Task: estimate the TM result for a Ti3Ga(100) slab (space group Pmmn) (9.2 Å film) (remark: doubtful: it includes the strain energy of another functional's geometry).
Answer: surface formation energy 2.28 J/m2

Q: What does r2SCAN meta-GGA give for LaPt2Ga2 (space group I4/mmm)?
A: The electric field gradient (EFG) Vzz at lanthanum nuclei is 11.1 ×10²¹ V/m², the lanthanum electric field gradient (EFG) asymmetry parameter is 0.00, the magnitude of e²qQ/h at the La site is 55.1 MHz, the highest-frequency La NQR line is 11.8 MHz, the electric field gradient (EFG) Vzz at gallium nuclei is -2.03 ×10²¹ V/m² and the gallium electric field gradient (EFG) asymmetry parameter is 0.00.

Task: estimate the r2SCAN meta-GGA result for Ca3Ni2Zn2P4 (space group P-3m1).
Answer: electric field gradient (EFG) Vzz at zinc nuclei 2.92 ×10²¹ V/m², zinc electric field gradient (EFG) asymmetry parameter 0.00, magnitude of e²qQ/h at the Zn site 8.61 MHz and highest-frequency Zn NQR line 2.58 MHz

Q: What does r2SCAN meta-GGA give for BeZnGe2As4 (space group I-42m)?
A: The mean Be on-site force constant is 131 N/m, the mean Zn on-site force constant is 122 N/m, the mean Ge on-site force constant is 182 N/m and the mean As on-site force constant is 176 N/m.

Q: What does PET-OMat-S (machine-learned potential) give for Ag2SnSSe2 (space group Cmc21)?
A: The atomic volume is 27.4 Å³ per atom.

Q: What does r2SCAN+rVV10 give for Fm-3m HfN(100) on R-3m Sr2NI(10-11) (remark: this method failed a lab check: work of separation)?
A: The work of separation per unit area is 0.411 J/m2.

Q: What does r2SCAN meta-GGA give for La2Mg4FeRh (space group Amm2)?
A: The fractional change in magnetic moment per fractional change in volume is 0.85 and the bulk modulus is 49.1 GPa.

Task: estimate the DFT (PBEsol) result for InGa2Al3Sb6 (space group P3m1) (at 1 GPa).
Answer: atomic volume 29.3 Å³ per atom

Q: What does MACE-MPA-0 (machine-learned potential) give for TiNbAu (space group P4/nmm) (+1.6% uniaxial strain along [100])?
A: The atomic volume is 17.5 Å³ per atom.

Task: estimate the r2SCAN+U result for Rb2NpF6 (space group P-31m).
Answer: magnetic polarization J 0.18 T

Task: estimate the r2SCAN meta-GGA result for the (0001) surface of NbAg2 (space group P6/mmm).
Answer: surface formation energy 1.75 J/m2

Q: What does r2SCAN meta-GGA give for Cu2MnSiSe4 (space group Pmn21) (at 300 K)?
A: The median mean free path Λ of thermal energy carriers is 110 nm, the median group velocity vg of the heat carriers is 2.0 km s⁻¹ and the median τ of heat-carrying phonons is 41 ps.